Calculated properties

| formula | symmetry | theory | remark | result |
|---|---|---|---|---|
| BaSrTi2O6 | Fm-3m | BLYP | - | unit cell volume (40 atoms) 523.0 Å³ |
| C12H12N2Te2 | P-1 | r2SCAN+rVV10 | - | unit cell volume (Z = 1) 313.3 Å³ |
| cubic Se2Si | Pa-3, cubic | DFT (r2SCAN) | - | unit cell volume (Z = 4) 234.0 Å³ |
| tetragonal BrClK2 | P4/mmm, tetragonal | SCAN | - | unit cell volume 131.1 Å³; number of formula units Z 1; volume per atom 32.76 Å³ |
| rock-salt ClCs | Fm-3m, cubic | DFT (LDA) | - | unit cell volume 304.7 Å³; number of formula units Z 4 |
| BaSrYCu4O8 | Amm2 | DFT (r2SCAN) | - | unit cell volume 391.8 Å³; number of formula units Z 2; volume per atom 13.06 Å³ |
| GaAlTe2 | R3m | r2SCAN+rVV10 | - | unit cell volume (hexagonal axes) 368.3 Å³; number of formula units Z 3; volume per atom 30.69 Å³ |
| Ti3NbSi2Ge2 | Pmmm | DFT (r2SCAN) | - | unit cell volume (8 atoms) 124.6 Å³ |
| Mg2HfN2 | P-3m1 | r2SCAN+rVV10 | - | unit cell volume 66.65 Å³; number of atoms in the cell 5 |
| Cr2TaHfC4 | P2/m | r2SCAN+rVV10 | not the ground state | unit cell volume 82.89 Å³; number of formula units Z 1 |
| SiS2 | C2 | DFT (r2SCAN) | - | unit cell volume (Z = 8) 773.0 Å³; volume per atom 32.21 Å³ |
| AlO3Sc perovskite | Pnma, orthorhombic | MACE-MPA-0 (machine-learned potential) | - | unit cell volume 190.9 Å³; number of atoms in the cell 20 |
| trigonal Mo2S5Te3W2 | P3m1, trigonal | BEEF-vdW | - | unit cell volume 261.2 Å³; number of atoms in the cell 12; volume per atom 21.77 Å³ |
| In4S3Te3 | Cm | MACE-MPA-0+D3(BJ) (machine-learned potential) | - | unit cell volume 528.8 Å³; number of formula units Z 2; volume per atom 26.44 Å³ |
| B19 IrW | - | DFT (LDA) | - | unit cell volume (4 atoms) 57.62 Å³ |
| rhombohedral GeNi12Si6 | R-3m, rhombohedral | DFT-PBE | - | unit cell volume (hexagonal axes, 57 atoms) 715.9 Å³ |
| orthorhombic GeHf2Si3 | Amm2, orthorhombic | DFT (r2SCAN) | - | unit cell volume 199.3 Å³; number of formula units Z 2 |
| hexagonal Mo3N5Nb2 | P-6m2, hexagonal | PET-MAD-S 1.6 (machine-learned potential) | - | unit cell volume (10 atoms) 104.2 Å³ |
| tetragonal CdSe2Zn | P-4m2, tetragonal | HSEsol | - | unit cell volume 100.0 Å³; number of formula units Z 1; volume per atom 25.00 Å³ |
| P2O5 | Pmn21 | r2SCAN+rVV10 | - | unit cell volume 193.1 Å³; number of formula units Z 2 |
| rhombohedral LaGaO3 | R-3c | DFT-PBEsol | - | unit cell volume (hexagonal axes, Z = 6) 351.1 Å³; volume per atom 11.70 Å³ |
| rhombohedral Ge4SiSn3 | R3m, rhombohedral | DFT (r2SCAN) | - | unit cell volume (hexagonal axes) 647.3 Å³; number of formula units Z 3 |
| orthorhombic AuMo2Pt | Cmmm, orthorhombic | OFR2 | - | unit cell volume 123.6 Å³; number of atoms in the cell 8 |
| triclinic F8Ga4H3O4Rb | P1, triclinic | DFT (r2SCAN) | - | unit cell volume 262.6 Å³; number of formula units Z 1 |